DFT results

DFT (r2SCAN) gives CsAgN2O6 in C2/m a strongest infrared line of 1390 cm-1, a strongest infrared line's intensity of 1409 km/mol, a total infrared intensity of 3974 km/mol and a highest polar longitudinal frequency of 1516 cm-1.
r²SCAN+rVV10 and r²SCAN predicts that magnesium cadmium telluride (MgCdTe2) in P-4m2 has a strongest infrared line of 245 cm-1, a strongest infrared line's intensity of 342 km/mol, a total infrared intensity of 755 km/mol and a highest polar longitudinal frequency of 284 cm-1.
r²SCAN+rVV10 and r²SCAN gives Cs2GeS4 in C2/m a strongest infrared line of 455 cm-1, a strongest infrared line's intensity of 316 km/mol, a total infrared intensity of 1006 km/mol and a highest polar longitudinal frequency of 476 cm-1.
r²SCAN and HSE06 predicts that magnesium manganese sulfide (Mg5MnS6) in C2/m has a strongest infrared line of 234 cm-1, a strongest infrared line's intensity of 1594 km/mol, a total infrared intensity of 6689 km/mol and a highest polar longitudinal frequency of 397 cm-1.